Simulation summary

When mobile electrons in BaLaGaS₄ (P2₁/m) is calculated with r2SCAN + SOC, the Seebeck coefficient α for a doping density of 1e+18/cm³ at 300 K is -447 μV/K, the Seebeck coefficient α for a doping density of 1e+19/cm³ at 300 K is -254 μV/K, the Seebeck coefficient α for a doping density of 1e+20/cm³ at 300 K is -92 μV/K and the Seebeck coefficient α for a doping density of 1e+21/cm³ at 300 K is -21 μV/K.

We ran r2SCAN+U+rVV10 on Tl₂MnBr₄Cl (P4/mmm) and found that its ΔHf is -1.0 eV/atom.

We ran HLE17 on HfSe2Br2 (P-1) (remark: doubtful) and found that its CBM effective mass is 2.54 mₑ.

We ran r²SCAN on Nb₅Pt (Cmmm) and found that its total DOS at the Fermi energy calculated with SOC is 0.74 per eV per atom and its binding energy per atom relative to free atoms (SOC included) is 6.42 eV/atom.

We ran r²SCAN on MoRh₂Ir (Amm2) and found that its g(EF) is 0.73 per eV per atom.

When BaNiSn₃ (I4mm) is calculated with r²SCAN, the electron-phonon resistivity at 300 K is 21 μΩ-cm.

We ran TM on V₂Co₃Ni (C2) (remark: doubtful) and found that its mean atomic volume is 11 A^3/atom.

We ran HSE on PdRuBr6 (C2/m) and found that its computed band gap Eg is 1.5 eV.